DFT-r2SCAN predicts that Al3 Cu1 Pd1 (Cmc2₁, #36) has a mean atoms-in-molecules (AIM) basin volume for Pd of 25.9 Å^3, a mean atoms-in-molecules (AIM) basin volume for Cu of 17.9 Å^3 and a mean atoms-in-molecules (AIM) basin volume for Al of 9.1 Å^3.
DFT-r2SCAN gives Ga6 Ru1 (Cmcm, #63) a mean atoms-in-molecules (AIM) basin volume for Ru of 18.1 Å^3 and a mean atoms-in-molecules (AIM) basin volume for Ga of 15.8 Å^3.
DFT-r2SCAN gives Bi2 F11 Hf1 (Ibam, #72) a mean atoms-in-molecules (AIM) basin volume for Bi of 15.5 Å^3, a mean atoms-in-molecules (AIM) basin volume for Hf of 9.4 Å^3 and a mean atoms-in-molecules (AIM) basin volume for F of 14.7 Å^3.
DFT-r2SCAN gives Ba2 Pd3 (Cmce, #64) a mean atoms-in-molecules (AIM) basin volume for Ba of 26.5 Å^3 and a mean atoms-in-molecules (AIM) basin volume for Pd of 24.8 Å^3.
DFT-r2SCAN predicts that Al5 Sc3 (Cmcm, #63) has a mean atoms-in-molecules (AIM) basin volume for Sc of 12.4 Å^3 and a mean atoms-in-molecules (AIM) basin volume for Al of 22.5 Å^3.
DFT-r2SCAN gives Al1 Nb1 Ta6 (Cmmm, #65) a mean atoms-in-molecules (AIM) basin volume for Ta of 18.3 Å^3, a mean atoms-in-molecules (AIM) basin volume for Nb of 16.9 Å^3 and a mean atoms-in-molecules (AIM) basin volume for Al of 14.5 Å^3.
DFT-r2SCAN gives Ca1 Ga4 Ni2 Ru1 (R3̄m, #166) a mean atoms-in-molecules (AIM) basin volume for Ca of 15.0 Å^3, a mean atoms-in-molecules (AIM) basin volume for Ni of 14.9 Å^3, a mean atoms-in-molecules (AIM) basin volume for Ru of 16.1 Å^3 and a mean atoms-in-molecules (AIM) basin volume for Ga of 17.1 Å^3.
DFT-r2SCAN gives Ba1 Cu1 F5 (C2/m, #12) a mean atoms-in-molecules (AIM) basin volume for Ba of 22.2 Å^3, a mean atoms-in-molecules (AIM) basin volume for Cu of 7.1 Å^3 and a mean atoms-in-molecules (AIM) basin volume for F of 13.1 Å^3.
r2SCAN+rVV10 predicts that C₉H₄N₃OSTl (P2₁/c, #14) has a mean atoms-in-molecules (AIM) basin volume for Tl of 30.0 Å^3, a mean atoms-in-molecules (AIM) basin volume for C of 10.0 Å^3, a mean atoms-in-molecules (AIM) basin volume for O of 13.9 Å^3, a mean atoms-in-molecules (AIM) basin volume for N of 15.8 Å^3, a mean atoms-in-molecules (AIM) basin volume for H of 6.9 Å^3 and a mean atoms-in-molecules (AIM) basin volume for S of 27.5 Å^3.
DFT-r2SCAN gives Mg3Ni4As4 (Immm) a mean atoms-in-molecules (AIM) basin volume for Mg of 5.8 Å^3, a mean atoms-in-molecules (AIM) basin volume for Ni of 13.5 Å^3 and a mean atoms-in-molecules (AIM) basin volume for As of 23.0 Å^3.
DFT-r2SCAN predicts that Rh1 Sn1 Zr1 (P6̄2c, #190) has a mean atoms-in-molecules (AIM) basin volume for Zr of 14.5 Å^3, a mean atoms-in-molecules (AIM) basin volume for Rh of 21.6 Å^3 and a mean atoms-in-molecules (AIM) basin volume for Sn of 20.8 Å^3.
DFT-r2SCAN gives Ba3 Mg1 O6 Pt1 (R3̄c, #167) a mean atoms-in-molecules (AIM) basin volume for Ba of 22.6 Å^3, a mean atoms-in-molecules (AIM) basin volume for Mg of 5.2 Å^3, a mean atoms-in-molecules (AIM) basin volume for Pt of 12.3 Å^3 and a mean atoms-in-molecules (AIM) basin volume for O of 14.0 Å^3.
DFT-r2SCAN gives Au1 C1 Ti3 (P2₁/m, #11) a mean atoms-in-molecules (AIM) basin volume for Ti of 11.3 Å^3, a mean atoms-in-molecules (AIM) basin volume for Au of 25.0 Å^3 and a mean atoms-in-molecules (AIM) basin volume for C of 13.3 Å^3.
DFT-r2SCAN gives FeIn2S4 (Fd-3m) a mean atoms-in-molecules (AIM) basin volume for Fe of 14.2 Å^3, a mean atoms-in-molecules (AIM) basin volume for In of 14.8 Å^3 and a mean atoms-in-molecules (AIM) basin volume for S of 26.7 Å^3.
DFT-r2SCAN gives Ga1 Pt1 Ta6 (Pm3̄, #200) a mean atoms-in-molecules (AIM) basin volume for Ta of 16.3 Å^3, a mean atoms-in-molecules (AIM) basin volume for Pt of 22.7 Å^3 and a mean atoms-in-molecules (AIM) basin volume for Ga of 16.9 Å^3.
r2SCAN+rVV10 gives Ag2BiSbTe4 (I-4m2) a mean atoms-in-molecules (AIM) basin volume for Ag of 21.4 Å^3, a mean atoms-in-molecules (AIM) basin volume for Bi of 25.9 Å^3, a mean atoms-in-molecules (AIM) basin volume for Sb of 25.8 Å^3 and a mean atoms-in-molecules (AIM) basin volume for Te of 33.4 Å^3.
DFT-r2SCAN gives O3-NaVS2 (R-3m) a mean atoms-in-molecules (AIM) basin volume for Na of 8.8 Å^3, a mean atoms-in-molecules (AIM) basin volume for V of 9.9 Å^3 and a mean atoms-in-molecules (AIM) basin volume for S of 26.8 Å^3.
DFT-r2SCAN predicts that ordered Sr₂In₀.₅Al₀.₅ (P1̄, #2) has a mean atoms-in-molecules (AIM) basin volume for Sr of 28.6 Å^3, a mean atoms-in-molecules (AIM) basin volume for In of 80.9 Å^3 and a mean atoms-in-molecules (AIM) basin volume for Al of 54.6 Å^3.
r2SCAN+rVV10 gives RbCmCl₄ (P1̄, #2) a mean atoms-in-molecules (AIM) basin volume for Rb of 27.6 Å^3, an average Bader volume of Cm of 19.0 Å^3 and a mean atoms-in-molecules (AIM) basin volume for Cl of 31.7 Å^3.
r2SCAN+rVV10 gives C14H15NO2 (Aea2) a mean atoms-in-molecules (AIM) basin volume for C of 10.1 Å^3, a mean atoms-in-molecules (AIM) basin volume for H of 6.4 Å^3, a mean atoms-in-molecules (AIM) basin volume for O of 14.3 Å^3 and a mean atoms-in-molecules (AIM) basin volume for N of 13.4 Å^3.
DFT-r2SCAN predicts that La2 Mo2 N5 (P4/mmm, #123) has a mean atoms-in-molecules (AIM) basin volume for La of 18.2 Å^3, a mean atoms-in-molecules (AIM) basin volume for Mo of 12.0 Å^3 and a mean atoms-in-molecules (AIM) basin volume for N of 12.4 Å^3.
r2SCAN+rVV10 gives Rb2Sb2Te3S (P1) a mean atoms-in-molecules (AIM) basin volume for Rb of 30.3 Å^3, a mean atoms-in-molecules (AIM) basin volume for Sb of 31.1 Å^3, a mean atoms-in-molecules (AIM) basin volume for Te of 49.9 Å^3 and a mean atoms-in-molecules (AIM) basin volume for S of 35.4 Å^3.
DFT-r2SCAN predicts that H6 Li1 Rb2 Rh1 (P3̄m1, #164) has a mean atoms-in-molecules (AIM) basin volume for Rb of 29.7 Å^3, a mean atoms-in-molecules (AIM) basin volume for Li of 3.5 Å^3, a mean atoms-in-molecules (AIM) basin volume for Rh of 18.0 Å^3 and a mean atoms-in-molecules (AIM) basin volume for H of 11.7 Å^3.
DFT-r2SCAN gives Al3 Au2 Ba3 (Cmcm, #63) a mean atoms-in-molecules (AIM) basin volume for Ba of 30.4 Å^3, a mean atoms-in-molecules (AIM) basin volume for Au of 37.6 Å^3 and a mean atoms-in-molecules (AIM) basin volume for Al of 23.6 Å^3.